First-principles data

- CrAg8 in I4/mmm: r²SCAN unscreened Drude plasma frequency ħω_p 6.18 eV, minimum unscreened plasma energy over polarizations 6.10 eV, −ε′/ε″ (633 nm) 2.2, opaque-surface solar absorptance α_sol 18 %, VLT (10 nm film) 41 %, width of the energy range where the principal components of Re ε differ in sign 0.00 eV
- AgCuSn2Se4 in Fmm2: r2SCAN+rVV10 unscreened Drude plasma frequency ħω_p 2.98 eV, minimum unscreened plasma energy over polarizations 1.28 eV, first (lowest) plasmon energy 15.55 eV, opaque-surface solar absorptance α_sol 63 %, width of the energy range where the principal components of Re ε differ in sign 0.52 eV